Computed values

Ca<sub>4</sub>OsN<sub>4</sub> in P-1, #2; DFT (r2SCAN); a-axis plasma frequency 0.35 eV; plasma frequency ω<sub>p</sub> along b 0.36 eV; c-axis plasma energy ħω_p 0.30 eV
YPdSi<sub>2</sub> in Cmcm, #63; r2SCAN+rVV10; a-axis plasma frequency 3.86 eV; plasma frequency ω<sub>p</sub> along b 4.28 eV; c-axis plasma energy ħω_p 4.12 eV; ħω_p (largest principal component) 4.28 eV